compound & symmetry & system & functional & remark & result \\
\hline
LiNdTi2O6 & Pmc21 & T = 300 K & r²SCAN & - & lattice contribution to the thermal conductivity 4.3 W m⁻¹ K⁻¹; lattice thermal conductivity without isotope scattering 4.4 W m⁻¹ K⁻¹; polycrystalline lattice thermal conductivity (100 nm grain size) 3.0 W m⁻¹ K⁻¹; lattice thermal diffusivity 1.5 mm²/s; C_V 2.82 MJ/(m³ K); C_v-weighted anharmonic phonon linewidth as % of frequency 2.7 \\
silicon dioxide (SiO2) & C2221 & - & r²SCAN & - & C44 34.2 GPa; C55 26.5 GPa; C66 15.4 GPa \\
TiRu2 & Cmmm & - & GGA-PBEsol & - & near-Fermi-level density of states (DOS, window half-width ≈ 0.4 eV) 1.145 states/eV per atom; Hill shear modulus 71.83 GPa; aggregate Young's modulus Y (VRH) 196.3 GPa; max. Γ phonon freq. (computed cell) 247.2 cm^-1; Poisson's ratio (Hill) 0.367; v_L (polycrystal) 5.885 km/s \\
W2Co3Pt4 & C2/m & - & PBEsol+SOC & - & net magnetic moment μ 0.3 μ_B/atom \\
Cu2ZnBr4 & P-42m & - & HSE & - & computed largest E_g near the Fermi energy 2.768 eV; computed HOMO-LUMO gap 2.768 eV \\
Ga3P2As & P3m1 & +3% biaxial strain in the (0001) plane & r²SCAN0 & - & computed E_g 2.4 eV \\
ordered Au2Zn0.5Hg0.5GeS4 & Pm & - & GGA-PBEsol & doubtful & direction-averaged hole mass m_h (harmonic mean) 0.681 mₑ \\
Ti9SnO20 & C2/m & - & r²SCAN & - & hole Fröhlich parameter α_h 2.70; hole polaron binding energy 239 meV; polaronic hole mass 3.4 mₑ; average ħω_LO 85 meV \\
Mg2HfGe3O10 & Cm & - & GGA-PBEsol & - & computed E_g 2.7 eV \\
LaAu3Sc4O12 & Im-3 & at 600 K & r²SCAN & - & median mean free path Λ of thermal energy carriers 43 nm; median phonon group velocity (heat-carrying modes) 3.2 km/s; median relaxation time of heat-carrying phonons 15 ps \\
Li2Cd29Sn2Te32 & P-4m2 & - & HSE & - & computed E_g (with SOC) 1.01 eV \\
Fe4Ti2O9 & P1 & - & r²SCAN+U & - & G-modulus 57 GPa; tensile modulus 156 GPa \\